Simulation summary

Compound, Space group, Method, Remark, Result
Ru₂O₅, C2/c, PBEsol+DMFT at 600 K, -, magnetic-ion contribution to the states at the poorer edge of the DMFT gap (0 if there is no gap or a wide band sets it) 0.00 %
amorphous Co₆₇P₁₄Si₁₀Zr₉, -, DFT-r2SCAN, a learned potential made the glass, ρ 7.677 g cm⁻³; formation energy per atom (E_form) -0.276 eV atom⁻¹